Calculated properties

Within Boltzmann equation in PET-MAD, on a structure that the potential relaxed and DFT didn't, LiNbO2 in P63/mmc (temperature: 300) is found to have a κ_C/(κ_P + κ_C) at 300 K (phonon BTE, ML potential) of 1.30 %, a 4ph share of the total scattering rate of heat-carrying phonons at 300 K (phonon BTE with an ML potential) of 12.9 %, a cutoff MFP giving half of the total lattice thermal conductivity at 300 K by the BTE with a machine-learned force field of 15.6 nm, a κ_L along a at 300 K (MLIP, BTE) of 17.51 W m-1 K-1, a b-axis lattice thermal conductivity at 300 K (machine-learned interatomic potential, phonon BTE) of 17.51 W m-1 K-1 and a c-axis lattice thermal conductivity at 300 K from the Boltzmann transport equation with a machine-learned potential of 4.47 W m-1 K-1.

Y₃C₄ in No. 128 (300 K) was studied in r²SCAN, where its phonon frequency below which 50% of the heat is carried for a grain size of 100 nm equals 75 cm^-1 and its phonon frequency below which 90% of the heat is carried for a grain size of 100 nm equals 188 cm^-1.

Fe₄O₃F₅ in No. 7 was studied in r2SCAN+U, where its closest Fe–O contact distance equals 1.82 angstrom and its closest Fe–F contact distance equals 2.01 angstrom.

Within r²SCAN, the 237Np Mössbauer effect in NpNi₄Au in No. 216 is found to have a Np isomer shift relative to NpAl₂ of -15 mm/s.

Within r²SCAN, Sc₄MnRu₅ in No. 123 is found to have a mean Bader atomic volume of scandium of 9.9 Å³, a mean Bader atomic volume of manganese of 11.0 Å³ and a mean Bader atomic volume of ruthenium of 21.3 Å³.

YCuZn in No. 12 was studied in r²SCAN, where its smallest copper–copper separation d_min equals 2.50 angstrom, its closest Cu–Zn contact distance equals 2.52 angstrom and its closest Y–Cu contact distance equals 2.87 angstrom.

Within r²SCAN, Co₃Ni in No. 166 is found to have an incompressibility of 219 GPa.

VCrMnRu in No. 216 was studied in r2SCAN + spin-orbit coupling, where its spin part of the magnetisation equals 0.44 T.

Mn₂Fe₅ in No. 2 was studied in r²SCAN, where its ρ_calc equals 7.46 g cm⁻³, its energy relative to competing phases equals 112 meV/atom, its energy of cohesion equals 4.14 eV per atom and its DOS at the Fermi level equals 0.72 per eV per atom.

The (012) surface of MoFeSi in Pnma was studied in r²SCAN, where its surface energy σ equals 2.37 J/m^2.

Rh4Pt3Sn in C2/m was studied in r²SCAN, where its plasma frequency equals 3.53 eV, its √⟨v_F²⟩ equals 2.21 ×10⁵ m/s, its ρ_0λ product equals 9.90 ×10⁻¹⁶ Ω m², its minimum plasma energy ħω_p equals 3.40 eV, its ω_p,max equals 3.66 eV and its ρ × λ (best axis) equals 9.42 ×10⁻¹⁶ Ω m².

Within r2SCAN shifted to the HSE06 gap, KSr₂TaO₅ in No. 71 is found to have a refractive index for 589 nm light polarised parallel to the a-axis of 1.89, a refractive index n_b at 589 nm of 1.89 and a RI at 589 nm (along c) of 1.96.

ReGaGe in No. 107 was studied in r²SCAN, where its ⟨q_Bader⟩(Re) equals -0.41 e, its ⟨q_Bader⟩(Ga) equals 0.39 e and its ⟨q_Bader⟩(Ge) equals 0.02 e.

Within PBEsol + spin-orbit coupling, ScRe2 in P63/mmc is found to have a plasma frequency along the a axis of 3.8 eV and a ħω_p,c of 3.7 eV.

FrFeBr₄ in No. 14 was studied in r2SCAN+U+rVV10, where its energy above the convex hull equals 0.0 meV/atom, its ρ_calc equals 4.65 g cm⁻³ and its ΔE_f with SOC equals -1.168 eV per atom.

Li₄Dy₃YS₈ in No. 166 was studied in HSE06 (remark: 4f levels left out), where its calculated E_gap equals 2.85 eV.

Within r²SCAN, FeH₃ in No. 221 is found to have a plasma frequency of 5.28 eV, a √⟨v_F²⟩ of 4.10 ×10⁵ m/s and a ρ_0λ product of 7.41 ×10⁻¹⁶ Ω m².

Within HSE06+D3, C₂Cl₂FNS in No. 19 (biaxially strained by +2.4% in the (001) plane) is found to have a d_max from Cl to its first coordination shell of 1.750 angstrom and an ε_⊥ (normal to the (001) plane) of -1.955 %.

Cu₂HgSiSeTe₃ in No. 8 was studied in SevenNet-l3i5 (machine-learned potential), where its lowest zone-center optical phonon frequency (negative if imaginary) equals 33.01 cm^-1.

Within r2SCAN+U, Fe₂(HPO₃)F₂ in No. 62 is found to have an electron effective mass m_n* (density of states) of 21 mₑ, an effective conduction band density of states (300 K) of 2.5e+21 cm^-3, a CB1–CB2 separation within the CBM spin channel of 0.00 eV, a hole effective mass of 18 mₑ, a valence-band density-of-states effective mass of 15 mₑ and a hole effective density of states (Nv) at 300 K of 1.4e+21 cm^-3.

Within HSE06, NaOsOCl₄ in No. 12 is found to have a calculated smallest valence-to-conduction band separation at the same k-point of 1.52 eV.

Within RPBE, Ta₂Mo in No. 139 (remark: +1.00 eV on another face) is found to have a hydrogen adsorption energy minus nitrogen adsorption energy calculated with the RPBE functional of 1.575 eV.

Sc2ZrRh5Si2 in P4/mbm was studied in r²SCAN, where its absorption cross section per unit volume of a small sphere in water from 400 to 700 nm equals 14 μm²/μm³ and its absorption cross section per unit volume of a small sphere in water from 700 to 1350 nm equals 5.1 μm²/μm³.

Within r²SCAN, BaMg9Ga2 in I41/amd is found to have a density of states at the Fermi energy of 0.40 per eV per atom.